Calculated properties

PBEsol gives PtCo2Si6 (space group Immm) a unit-cell volume (Z = 2) of 243.6 Å³ and a volume per atom of 13.53 Å³. r2SCAN gives NaB2CN (space group Pmc2_1) a unit-cell volume (10 atoms) of 105.7 Å³. SCAN gives Ba3InS4Cl (space group I4/mcm) a unit-cell volume (36 atoms) of 1018 Å³. PET-OMat-S (machine-learned potential) predicts that CrZnTe2 (space group R-3m) (remark: not the ground state) has a unit-cell volume (hexagonal axes, 12 atoms) of 283.9 Å³ and a volume per atom of 23.66 Å³.